{"formula": "Ba2NdCu2NbO8", "sg": "P4/mmm", "xc": "r²SCAN", "remark": "4f levels left out", "E_hull [meV per atom]": 0.0, "density [g/cm³]": 6.77, "net magnetic moment excluding 4f moments [μB per formula unit]": 0.00}
{"formula": "Sr2YMoO6", "sg": "P21/c", "xc": "r2SCAN+U", "E_hull [meV per atom]": 0.0, "density [g/cm³]": 5.44}
{"formula": "Cr2 K2 O8 Pb1", "sg": "R-3m", "xc": "r²SCAN", "E_hull [meV per atom]": 0.0, "cohesive energy Ec [eV per atom]": 4.62, "density [g/cm³]": 4.40, "formation energy per atom including spin-orbit coupling [eV per atom]": -1.958}
{"formula": "Ca1 Nb2 O6", "sg": "C2/m", "xc": "r²SCAN", "E_hull [meV per atom]": 16, "cohesive energy Ec [eV per atom]": 6.67, "density [g/cm³]": 4.31, "experiment": "Ca1 Nb2 O6 (Pbcn): density 4.76 g/cm³ (from XRD lattice parameters)"}
{"formula": "Ca5 Pb1 S6", "sg": "C2/m", "xc": "r²SCAN", "E_hull [meV per atom]": 13, "cohesive energy Ec [eV per atom]": 4.73, "density [g/cm³]": 3.49, "formation energy per atom including spin-orbit coupling [eV per atom]": -2.126}
{"formula": "O6 Pd1 Rb2 Tl2", "sg": "C2/m", "xc": "r²SCAN", "E_hull [meV per atom]": 0.0, "cohesive energy Ec [eV per atom]": 3.44, "density [g/cm³]": 7.00, "formation energy per atom including spin-orbit coupling [eV per atom]": -0.992}
{"formula": "Fe2 Hg1 I8 Rb1", "sg": "P1", "xc": "r2SCAN+U+rVV10", "E_hull [meV per atom]": 88, "density [g/cm³]": 4.54, "formation energy per atom including spin-orbit coupling [eV per atom]": -0.498}
{"formula": "K1 P5", "sg": "Pmc21", "xc": "r2SCAN+rVV10", "E_hull [meV per atom]": 0.0, "cohesive energy Ec [eV per atom]": 3.41, "density [g/cm³]": 2.24}